DFT results

r²SCAN+rVV10 predicts that AgBiSe$_2$ (space group Fdd2) has a nearest neighbours (Bi–Se) of 2.76 Å and a nearest neighbours (Ag–Se) of 2.77 Å. DFT (r2SCAN) predicts that Ni$_5$Ta$_2$ (space group Ibam) has a nearest neighbours (Ni–Ni) of 2.39 Å and a nearest neighbours (Ta–Ni) of 2.54 Å.